First-principles data

crystal; symmetry; theory; net moment per formula unit [μB]
monoclinic AuNb2Se6; No. 12; r2SCAN+rVV10; 0.00